DFT results

## Ba1 Cl9 Cs3 Sr2 in #164
r²SCAN + SOC results
magnitude of the valence-band spin splitting: 0.00 meV
valence-band spin-splitting strength αv: 0.00 eV Å
spin splitting of the conduction band: 0.00 meV
spin-splitting coefficient αCB: 0.00 eV Å

## Ba2 S4 Sn1 in #33
r²SCAN + SOC results
magnitude of the valence-band spin splitting: 0.00 meV
valence-band spin-splitting strength αv: 0.07 eV Å
spin splitting of the conduction band: 0.00 meV

## H9 Rb2 Re1 in #189
r²SCAN + SOC results
magnitude of the valence-band spin splitting: 1 meV
spin splitting of the conduction band: 0.00 meV

## NH₄Y(C₂O₄)(SO₄)·H₂O in #14
r²SCAN + SOC results
magnitude of the valence-band spin splitting: 0.00 meV
valence-band spin-splitting strength αv: 0.00 eV Å
spin splitting of the conduction band: 0.00 meV
spin-splitting coefficient αCB: 0.00 eV Å

## K1 P2 S6 Sc1 in #43
r²SCAN + SOC results
magnitude of the valence-band spin splitting: 6 meV
spin splitting of the conduction band: 5 meV

## Li1 Na1 O3 Pt1 in #11
r²SCAN + SOC results
magnitude of the valence-band spin splitting: 0.00 meV
valence-band spin-splitting strength αv: 0.00 eV Å
spin splitting of the conduction band: 0.00 meV
spin-splitting coefficient αCB: 0.00 eV Å

## Bi3 Mg2 Ni3 Ta1 in #9
r²SCAN + SOC results
magnitude of the valence-band spin splitting: 55 meV
valence-band spin-splitting strength αv: 0.48 eV Å
spin splitting of the conduction band: 18 meV

## TlGa3Cl8 in C2/m
r²SCAN + SOC results
magnitude of the valence-band spin splitting: 0.00 meV
valence-band spin-splitting strength αv: 0.00 eV Å
spin splitting of the conduction band: 0.00 meV
spin-splitting coefficient αCB: 0.00 eV Å